Task: estimate the r2SCAN result for TiTa3PbB4 (space group Immm).
Answer: unit-cell volume (Z = 4) 473.8 Å³

Task: estimate the r2SCAN result for TaNb3N4 (space group Cmm2).
Answer: cell volume V 173.4 Å³, number of formula units Z 2 and volume per atom 10.84 Å³

Task: estimate the rVV10 result for orthorhombic LaBrI2 (space group Cmcm).
Answer: unit-cell volume (16 atoms) 598.0 Å³

Task: estimate the PBEsol result for HfAu4Zn (space group C2/m).
Answer: volume of the conventional unit cell 204.8 Å³ and number of formula units Z 2

Task: estimate the r2SCAN+U result for alpha-NaFeO2-type LiFeO2.
Answer: conventional cell volume (hexagonal axes, 12 atoms) 102.1 Å³ and volume per atom 8.510 Å³

Task: estimate the r2SCAN+D3(BJ)-ATM result for triclinic C2FNO (space group P-1).
Answer: unit cell volume 147.5 Å³, number of atoms in the cell 10 and volume per atom 14.75 Å³

Q: What does SevenNet-l3i5 (machine-learned potential) give for monoclinic Ga2AlBN4 (space group Pm)?
A: The cell volume V (8 atoms) is 79.56 Å³.

Task: estimate the PET-OMat-S (machine-learned potential) result for fcc Cu.
Answer: cell volume V (4 atoms) 47.13 Å³

Task: estimate the r2SCAN result for delafossite CuAlO2 (space group R-3m).
Answer: unit-cell volume (hexagonal axes) 119.2 Å³ and number of formula units Z 3

Q: What does r2SCAN give for hexagonal MgIr3B2 (space group P6/mmm)?
A: The unit cell volume (6 atoms) is 76.92 Å³.

Task: estimate the PBEsol result for hexagonal YPdAs (space group P63mc).
Answer: unit cell volume 115.7 Å³ and number of atoms in the cell 6

Task: estimate the r2SCAN+rVV10 result for cubic CaYAgIn (space group F-43m).
Answer: unit-cell volume (16 atoms) 406.4 Å³

Q: What does PBEsol give for monoclinic ordered Cd0.5Zn0.5Te0.375S0.625 (space group Cm)?
A: The volume of the unit cell is 802.9 Å³, the number of atoms in the cell is 32 and the volume per atom is 25.09 Å³.

Task: estimate the r2SCAN result for orthorhombic Er3Pt2Ga9 (space group Immm).
Answer: volume of the conventional unit cell 502.0 Å³, number of formula units Z 2 and volume per atom 17.93 Å³

Task: estimate the r2SCAN+rVV10 result for monoclinic Ca4Te2SeS (space group P2/m).
Answer: cell volume 223.6 Å³, number of formula units Z 1 and volume per atom 27.95 Å³

Q: What does r2SCAN+rVV10 give for orthorhombic ZnBeSe2 (space group Pca21)?
A: The volume of the conventional unit cell (Z = 8) is 625.6 Å³ and the volume per atom is 19.55 Å³.